Simulation summary

compound & symmetry & functional & result \\
\hline
hexagonal TiNiGa & P-62m & r2SCAN & nearest-neighbour Ni–Ga distance 2.41 angstrom; nearest-neighbour Ti–Ni distance 2.59 angstrom \\
hexagonal AuZn$_5$ & P-62m & r2SCAN & shortest Zn–Zn distance 2.70 angstrom; nearest-neighbour Au–Zn distance 2.73 angstrom \\
TiVMoRh & P4mm & r2SCAN & nearest-neighbour V–Mo distance 2.58 angstrom; nearest-neighbour Ti–Rh distance 2.67 angstrom \\
cubic La$_4$Pt$_6$O$_{19}$ & I23 & r2SCAN & nearest-neighbour Pt–O distance 1.97 angstrom; nearest-neighbour La–O distance 2.50 angstrom \\
triclinic MgTi$_2$O$_4$ & P1 & r2SCAN+U & nearest-neighbour Ti–O distance 1.92 angstrom; nearest-neighbour Mg–O distance 1.95 angstrom \\
monoclinic Na$_3$Ce$_2$ScS$_6$ & C2/m & r2SCAN & nearest-neighbour Sc–S distance 2.64 angstrom; nearest-neighbour Ce–S distance 2.84 angstrom; nearest-neighbour Na–S distance 2.88 angstrom \\
Sr2CoCmO6 & P-1 & r2SCAN+U & nearest-neighbour Co–O distance 1.83 angstrom; d$_{NN}$(Cm–O) 2.08 angstrom; nearest-neighbour Sr–O distance 2.56 angstrom \\
Na3USn2Te6 & C2/m & r2SCAN+rVV10 & nearest-neighbour U–Te distance 3.01 angstrom; nearest-neighbour Sn–Te distance 3.14 angstrom; nearest-neighbour Na–Te distance 3.20 angstrom \\
orthorhombic LaNi$_3$Ga & Imma & r2SCAN & shortest Ni–Ni distance 2.37 angstrom; nearest-neighbour Ni–Ga distance 2.38 angstrom; nearest-neighbour La–Ni distance 3.04 angstrom \\
rhombohedral Fe$_3$NiSb$_{12}$ & R-3 & r2SCAN & nearest-neighbour Fe–Sb distance 2.55 angstrom; nearest-neighbour Ni–Sb distance 2.58 angstrom \\
rhombohedral Pb$_2$SbBr & R-3m & r2SCAN+rVV10 & nearest-neighbour Pb–Sb distance 3.11 angstrom; nearest-neighbour Pb–Br distance 3.31 angstrom \\
BaAg2SiSe3S & P1 & r2SCAN+rVV10 & nearest-neighbour Si–S distance 2.13 angstrom; nearest-neighbour Si–Se distance 2.28 angstrom; nearest-neighbour Ag–S distance 2.51 angstrom; nearest-neighbour Ag–Se distance 2.58 angstrom; nearest-neighbour Ba–Se distance 3.32 angstrom \\